Calculated properties

Within r2SCAN+rVV10, zirconium barium oxide glass (Zr₀.₆Ba₀.₄O₁.₆) (remark: a learned potential made the glass) is found to have a mean Born effective charge (BEC) on barium atoms of 2.78 e, a mean Born effective charge (BEC) on oxygen atoms of -2.45 e and a mean Born effective charge (BEC) on zirconium atoms of 4.68 e.

SrPdRuGe2 in F222 was studied in HSE06, where its average volume per atom equals 19.2 Å^3/atom.